Q: What does DFT (r2SCAN) give for hafnium germanate (HfGeO4) in I41/amd, No. 141?
A: The Pugh ratio (K/G) is 2.32, the P-wave velocity VP is 6.81 km s⁻¹, the sound velocity vT (shear mode) is 3.56 km s⁻¹, the mean sound speed is 3.99 km s⁻¹, the Debye temperature is 524 K and the amorphous limit of the lattice thermal conductivity is 1.5 W/(m·K).

Task: estimate the r²SCAN+rVV10 result for C16H15N3 in P-1, No. 2.
Answer: Pugh ratio (K/G) 2.86, P-wave velocity VP 3.52 km s⁻¹, sound velocity vT (shear mode) 1.72 km s⁻¹, mean sound speed 1.93 km s⁻¹, Debye temperature 279 K and amorphous limit of the lattice thermal conductivity 0.91 W/(m·K)

Task: estimate the DFT (r2SCAN) result for NbMnPd6 in P4/mmm, No. 123 (remark: metallic, and in good metals electrons carry most of the heat).
Answer: Pugh ratio (K/G) 2.22, P-wave velocity VP 5.21 km s⁻¹, sound velocity vT (shear mode) 2.76 km s⁻¹, mean sound speed 3.09 km s⁻¹, Debye temperature 372 K and amorphous limit of the lattice thermal conductivity 0.98 W/(m·K)

Q: What does DFT (r2SCAN) give for YFe2CP in Cmcm, No. 63 (remark: metallic, and in good metals electrons carry most of the heat)?
A: The Pugh ratio (K/G) is 1.44, the P-wave velocity VP is 6.55 km s⁻¹, the sound velocity vT (shear mode) is 3.93 km s⁻¹, the mean sound speed is 4.35 km s⁻¹, the Debye temperature is 546 K and the amorphous limit of the lattice thermal conductivity is 1.4 W/(m·K).

Task: estimate the DFT (r2SCAN) result for Ni7Ir3 in C2/m (remark: metallic, and in good metals electrons carry most of the heat).
Answer: Pugh ratio (K/G) 2.29, P-wave velocity VP 5.31 km s⁻¹, sound velocity vT (shear mode) 2.79 km s⁻¹, mean sound speed 3.12 km s⁻¹, Debye temperature 408 K and amorphous limit of the lattice thermal conductivity 1.2 W/(m·K)

Task: estimate the DFT (r2SCAN) result for calcium metavanadate (CaV2O6) in C2/m, No. 12.
Answer: Pugh ratio (K/G) 1.15, P-wave velocity VP 4.86 km s⁻¹, sound velocity vT (shear mode) 3.08 km s⁻¹, mean sound speed 3.39 km s⁻¹, Debye temperature 417 K and amorphous limit of the lattice thermal conductivity 1.0 W/(m·K)

Q: What does DFT (r2SCAN) give for MnCu2Zn6 in C2/m, No. 12 (remark: metallic, and in good metals electrons carry most of the heat)?
A: The Pugh ratio (K/G) is 3.10, the P-wave velocity VP is 4.42 km s⁻¹, the sound velocity vT (shear mode) is 2.10 km s⁻¹, the mean sound speed is 2.36 km s⁻¹, the Debye temperature is 296 K and the amorphous limit of the lattice thermal conductivity is 0.85 W/(m·K).

Q: What does DFT (r2SCAN) give for Ti2V5Mo4 in C2/m, No. 12 (remark: metallic, and in good metals electrons carry most of the heat)?
A: The Pugh ratio (K/G) is 4.97, the P-wave velocity VP is 5.68 km s⁻¹, the sound velocity vT (shear mode) is 2.26 km s⁻¹, the mean sound speed is 2.56 km s⁻¹, the Debye temperature is 312 K and the amorphous limit of the lattice thermal conductivity is 0.95 W/(m·K).

Task: estimate the DFT (r2SCAN) result for BaCd in Pm-3m, No. 221 (remark: metallic, and in good metals electrons carry most of the heat).
Answer: Pugh ratio (K/G) 1.64, P-wave velocity VP 2.71 km s⁻¹, sound velocity vT (shear mode) 1.57 km s⁻¹, mean sound speed 1.75 km s⁻¹, Debye temperature 155 K and amorphous limit of the lattice thermal conductivity 0.29 W/(m·K)

Task: estimate the DFT (r2SCAN) result for HfIrAl5 in P4/mmm, No. 123 (remark: metallic, and in good metals electrons carry most of the heat).
Answer: Pugh ratio (K/G) 1.70, P-wave velocity VP 5.70 km s⁻¹, sound velocity vT (shear mode) 3.27 km s⁻¹, mean sound speed 3.64 km s⁻¹, Debye temperature 423 K and amorphous limit of the lattice thermal conductivity 1.0 W/(m·K)

Task: estimate the DFT (r2SCAN) result for thallium(I) metaphosphate (TlPO3) in P21/c, No. 14.
Answer: Pugh ratio (K/G) 3.29, P-wave velocity VP 2.68 km s⁻¹, sound velocity vT (shear mode) 1.25 km s⁻¹, mean sound speed 1.40 km s⁻¹, Debye temperature 165 K and amorphous limit of the lattice thermal conductivity 0.45 W/(m·K)

Q: What does DFT (r2SCAN) give for MgRu2Si2 in P4/mbm, No. 127 (remark: metallic, and in good metals electrons carry most of the heat)?
A: The Pugh ratio (K/G) is 2.38, the P-wave velocity VP is 6.73 km s⁻¹, the sound velocity vT (shear mode) is 3.49 km s⁻¹, the mean sound speed is 3.91 km s⁻¹, the Debye temperature is 486 K and the amorphous limit of the lattice thermal conductivity is 1.3 W/(m·K).